monoclinic BaAgBiSe$_{3}$ (barium silver bismuth selenide) (space group P2$_{1}$/m, No. 11) | r²SCAN+rVV10 | zz component of the Ag electric-field-gradient tensor in its principal axis system: 2.55 ×10²¹ V/m² | asymmetry parameter η of the Ag EFG tensor: 0.08 | zz component of the Ba electric-field-gradient tensor in its principal axis system: 4.17 ×10²¹ V/m² | asymmetry parameter η of the Ba EFG tensor: 0.46 | Ba quadrupolar coupling constant C$_{Q}$ (absolute value): 23.8 MHz | highest Ba NQR frequency: 12.3 MHz